| formula | space group | theory | cell volume per atom [Å^3/atom] |
|---|---|---|---|
| Sr₅Cr₂N₇ | No. 2 | r²SCAN | 16.2 |
| RaPt2O6 | P-31m | r²SCAN | 15.9 |
| Li₂ScIrO₆ | No. 14 | r²SCAN | 10.2 |
| CeAl₂CmO₆ | No. 44 | r2SCAN+U | 10.7 |
| Ti₄GaSi₇ | No. 119 | r²SCAN | 14.4 |
| Pd₃AuSn₆ | No. 166 | r²SCAN | 22.2 |
| Ca₂Pd₃ZnAl₄ | No. 115 | r²SCAN | 19.0 |
| Pt3S2Se4 | Cm | r2SCAN+D3(BJ) | 20.2 |